Compound  Space group  Case  Theory  Remark  Result
tetragonal copper nitroprusside (FeCuC₅N₆O)  -  -  PBEsol+DMFT  -  largest lasting moment of a d shell in the paramagnet 0.740 μB; largest instantaneous moment of a d shell 1.524 μB
CoPd₂InSb  P-6m2  -  PBEsol+DMFT  -  largest lasting moment of a d shell in the paramagnet 0.318 μB; largest instantaneous moment of a d shell 1.392 μB; mass enhancement of the quasiparticles 1.365
CrRu₂Pb  R-3m  on the lattice of CrRu2Sn  PBEsol+DMFT  -  largest lasting moment of a d shell in the paramagnet 2.721 μB; largest instantaneous moment of a d shell 3.098 μB
Ru4CN2O  P2/m  -  PBEsol+DMFT  -  largest lasting moment of a d shell in the paramagnet 0.223 μB; largest instantaneous moment of a d shell 1.564 μB; mass enhancement of the quasiparticles 1.222
Mo₃WCo₂Ni₈Cu₂  I4/mmm  -  PBEsol+DMFT  -  largest lasting moment of a d shell in the paramagnet 0.924 μB; largest instantaneous moment of a d shell 1.990 μB; mass enhancement of the quasiparticles 1.430
IrCo4Ni  P3m1  -  PBEsol+DMFT  -  largest lasting moment of a d shell in the paramagnet 0.854 μB; largest instantaneous moment of a d shell 1.644 μB; mass enhancement of the quasiparticles 2.083
Fe4CoAl2  R-3m  at 6 GPa  PBEsol+DMFT  -  largest lasting moment of a d shell in the paramagnet 1.775 μB; largest instantaneous moment of a d shell 2.304 μB
Fe₁₃Ge₃  Pm-3m  -1.5% uniaxial strain along [110]  PBEsol+DMFT  -  largest lasting moment of a d shell in the paramagnet 2.415 μB; largest instantaneous moment of a d shell 2.649 μB
Fe₂PdPt₆  C2/m  -  PBEsol+DMFT  -  largest lasting moment of a d shell in the paramagnet 2.800 μB; largest instantaneous moment of a d shell 2.966 μB
fcc elemental iron  -  -1.5% uniaxial strain along [110], other dimensions held  PBEsol+DMFT  -  largest lasting moment of a d shell in the paramagnet 1.537 μB; largest instantaneous moment of a d shell 2.302 μB; mass enhancement of the quasiparticles 3.726
Cd₂MnS₃  P6₃mc  -  PBEsol+DMFT  not the ground state  largest lasting moment of a d shell in the paramagnet 4.817 μB; largest instantaneous moment of a d shell 4.835 μB
Fe₁₁Si₅  Pm-3m  Sb incorporated on the Si sublattice (SbSi) (site 2 of 3), 20% Sb  PBEsol+DMFT  -  largest lasting moment of a d shell in the paramagnet 2.455 μB; largest instantaneous moment of a d shell 2.678 μB
Zr₄VB₃N₂  R-3m  on the lattice of Zr4VC3N2  PBEsol+DMFT  -  largest lasting moment of a d shell in the paramagnet 0.036 μB; largest instantaneous moment of a d shell 1.649 μB; mass enhancement of the quasiparticles 1.040
NiLi2CuO4  P2/m  -  PBEsol+DMFT  -  largest lasting moment of a d shell in the paramagnet 1.733 μB; largest instantaneous moment of a d shell 1.798 μB
Ta₂Nb₃Hg  Cmmm  -  PBEsol+DMFT  -  largest lasting moment of a d shell in the paramagnet 0.149 μB; largest instantaneous moment of a d shell 1.771 μB; mass enhancement of the quasiparticles 1.078
TiIn  P4/mmm  -  PBEsol+DMFT  -  largest lasting moment of a d shell in the paramagnet 0.358 μB; largest instantaneous moment of a d shell 1.683 μB; mass enhancement of the quasiparticles 1.391